Computed values

B2 ScCd [Pm-3m]
functional: r²SCAN+rVV10
total magnetic moment: 0.00 μB/formula unit

rhombohedral Li2GeTeO6 [R3]
functional: vdW-DF-cx
total magnetic moment: 0.00 μB/formula unit

monoclinic Ba3Cu4As4 [C2/m]
functional: DFT (r2SCAN)
total magnetic moment: 0.00 μB/formula unit

monoclinic Na3Ni2O6 [C2/m]
functional: DFT (r2SCAN)
remark: the magnetic order is undecided
total magnetic moment: 1.00 μB/formula unit

orthorhombic Eu2Ni7In16 [Cmmm]
functional: PBE+U
remark: another spin order may be lower
total magnetic moment: 14.40 μB/formula unit

rhombohedral Bi2RuFeO6 [R3]
functional: DFT (r2SCAN)
remark: another spin order may be lower
total magnetic moment: 4.07 μB/formula unit

orthorhombic La2MnN3 [Immm]
functional: DFT (r2SCAN)
total magnetic moment: 0.00 μB/formula unit

orthorhombic ZnFe2S3 [Cmc21]
functional: DFT (r2SCAN)
total magnetic moment: 0.00 μB/formula unit

orthorhombic ThNiCu [Pmma]
functional: DFT (r2SCAN)
total magnetic moment: 0.00 μB/formula unit

tetragonal Cs3Pb2F11 [I4/mmm]
functional: DFT (r2SCAN)
total magnetic moment: 0.00 μB/formula unit

hexagonal Ni2CuGe3 [P63/mcm]
functional: hybrid DFT (HSE06)
total magnetic moment: 0.40 μB/formula unit

FePd8 [I4/mmm]
functional: SOGGA
total magnetic moment: 5.69 μB/formula unit

orthorhombic InAl2TiO6 [Pbcn]
functional: r²SCAN+U
remark: the magnetic order is undecided
total magnetic moment: 1.0 μB/formula unit

trigonal YBeBr [P-3m1]
functional: DFT (PBE)
total magnetic moment: 0.00 μB/formula unit

orthorhombic SrAgGe [Pnma]
functional: DFT (PBE)
total magnetic moment: 0.00 μB/formula unit

Na4Ag3Br8 [C2/m]
functional: r²SCAN+rVV10
total magnetic moment: 0.29 μB/formula unit